Simulation summary

## VSe2 in P-3m1
PBEsol+DMFT results
remark: not the ground state
Sommerfeld coefficient γ: 9.456 mJ/(mol K²)

## Ca3Mg2Au2P4 in P-3m1
r²SCAN results
convex hull distance ΔE_hull: 2 meV atom⁻¹
E_coh: 3.80 eV per atom
density of states at the Fermi energy: 0.012 per eV per atom
band value of the electronic specific heat coefficient: 0.3 mJ/(mol K²)
mass density: 4.89 g cm⁻³
heat of formation with spin-orbit effects included: -1.079 eV per atom